Calculated properties

1. Dy2ZnS4 in Pnma, interstitial S, in the growth that favours it most: r2SCAN with HSE06 band edges (remark: further charges may be stable) formation energy with Fermi level at valence band top (charge +4) -0.41 eV, formation energy with Fermi level at valence band top (charge +3) -0.20 eV, formation energy with Fermi level at valence band top (charge +2) -0.01 eV, formation energy with Fermi level at valence band top (charge +1) 0.42 eV, formation energy with Fermi level at valence band top (charge 0) 0.85 eV, formation energy with Fermi level at valence band top (charge -2) 5.05 eV